Calculated properties

At the DFT (r2SCAN) level, cubic HfNi2Zn (space group Fm-3m, #225) shows a total magnetic moment of 0.00 μB/formula unit. According to TASK, PbMoF6 (space group R-3) has a total magnetic moment of 2.00 μB/formula unit. At the DFT (r2SCAN) level, Sc2TiC2 (space group P-3m1) (remark: the magnetic order is undecided) shows a total magnetic moment of 0.36 μB/formula unit. At the r2SCAN+rVV10 level, triclinic In16Nb15WO48 (space group P1, #1) (remark: the magnetic order is undecided) shows a total magnetic moment of 1.00 μB/formula unit. At the DFT (PBE) level, hexagonal YMnGa (space group P-62m, #189) shows a total magnetic moment of 0.00 μB/formula unit. At the DFT (r2SCAN) level, cubic TiNiSb (space group F-43m, #216) shows a total magnetic moment of 0.00 μB/formula unit. According to r2SCAN+rVV10, Li3B2Cl9 (space group C2) has a total magnetic moment of 0.00 μB/formula unit. At the DFT (LDA) level, tetragonal Mn2FeInN (space group P4/mmm, #123) (remark: other calculations of this phase find no net moment) shows a total magnetic moment of 2.61 μB/formula unit.